Calculated properties

- RbGdS₂ (rubidium gadolinium sulfide) (R3̄m, rhombohedral), (101̄1) face, terminated by half a plane of Rb, with S beneath: r2SCAN+rVV10 ESS − EV (filled surface states) 0.19 eV, mean of the two principal surface stresses (tension positive) 0.4 N/m
- K₂MgCl₄ (potassium magnesium chloride) (I4/mmm, tetragonal), (101) face, terminated by half a plane of Cl, with K beneath: r2SCAN+rVV10 ESS − EV (filled surface states) 0.12 eV, energy of the lowest unoccupied surface state below the CBM 0.10 eV, mean of the two principal surface stresses (tension positive) 0.0 N/m
- Mg₂Sn₂AsP₃ (100) surface (C2, monoclinic), terminated by half a plane of P, with MgSn beneath: r2SCAN+rVV10 ESS − EV (filled surface states) 0.54 eV, energy of the lowest unoccupied surface state below the CBM 0.45 eV, mean of the two principal surface stresses (tension positive) 1.0 N/m
- Cs(NH₃)OH (001) surface (P2₁/c, monoclinic), terminated by H (out of CsH₂), with H, N, half a plane of H, N, H, Cs, half a plane of H, H, CsH (out of CsH₂) and H beneath: r2SCAN+rVV10 ESS − EV (filled surface states) 0.17 eV, mean of the two principal surface stresses (tension positive) 0.1 N/m
- Ca₂Hf₃O₈ (calcium hafnium oxide) (C2/m, monoclinic), (110) face, O-terminated, with O and Ca beneath: r2SCAN meta-GGA ESS − EV (filled surface states) 0.44 eV, mean of the two principal surface stresses (tension positive) 0.2 N/m
- thortveitite (scandium disilicate), (111) face, O-terminated, with ScO beneath: r2SCAN meta-GGA ESS − EV (filled surface states) 0.46 eV, mean of the two principal surface stresses (tension positive) 0.4 N/m
- Pr(HF)(BF₄)₂F (001) surface (P2₁/m, monoclinic), terminated by half a plane of F, with F beneath: r2SCAN meta-GGA (remark: 4f levels left out) ESS − EV (filled surface states) 0.92 eV, mean of the two principal surface stresses (tension positive) 0.1 N/m
- Na₂MgCl₄ (sodium magnesium chloride) (Pbam, orthorhombic), (100) face, Cl-terminated, with Cl and Na beneath: r2SCAN meta-GGA ESS − EV (filled surface states) 0.75 eV, energy of the lowest unoccupied surface state below the CBM 0.31 eV, mean of the two principal surface stresses (tension positive) -0.1 N/m
- CaV₃O₇ (calcium vanadium oxide) (Pnma, orthorhombic), (100) face, Ca-terminated, with 2 O, O and 2 V beneath: r2SCAN+U ESS − EV (filled surface states) 0.19 eV, energy of the lowest unoccupied surface state below the CBM 0.69 eV, mean of the two principal surface stresses (tension positive) -0.3 N/m
- NiGeO₃ (101̄4) surface (R3̄, rhombohedral), O-terminated, with 2 O beneath: r2SCAN+U ESS − EV (filled surface states) 0.43 eV, energy of the lowest unoccupied surface state below the CBM 0.49 eV, mean of the two principal surface stresses (tension positive) 2.5 N/m
- SrZrGe2O7 (C2), (100) surface, ending in GeO over O: r2SCAN meta-GGA ESS − EV (filled surface states) 0.77 eV, mean of the two principal surface stresses (tension positive) -1.3 N/m
- C₁₂H₁₀O₂PbS₂ (102) surface (P2₁/c, monoclinic), terminated by half a plane of H, with half a plane of H, half a plane of HC, half a plane of C, half a plane of CS, half a plane of C, half a plane of C, half a plane of O, half a plane of PbH₂C₂, half a plane of O, half a plane of C, half a plane of C, half a plane of CS, half a plane of C, half a plane of HC, half a plane of H, half a plane of H and H beneath: r2SCAN+rVV10 ESS − EV (filled surface states) 0.23 eV, mean of the two principal surface stresses (tension positive) 0.2 N/m
- Li₃SrMnN₃ (lithium strontium manganese nitride) (R3̄, rhombohedral), (101̄1) face, Li-terminated, with N beneath: r2SCAN meta-GGA ESS − EV (filled surface states) 0.24 eV, energy of the lowest unoccupied surface state below the CBM 0.71 eV, mean of the two principal surface stresses (tension positive) 1.1 N/m
- Zn₂MoO₄(SeO₃) (P2₁, monoclinic), (101) face, O-terminated, with O, Se (out of MoOSe), MoO (out of MoOSe), 2 O, ZnO₂ and Zn beneath: r2SCAN meta-GGA ESS − EV (filled surface states) 0.57 eV, mean of the two principal surface stresses (tension positive) 0.2 N/m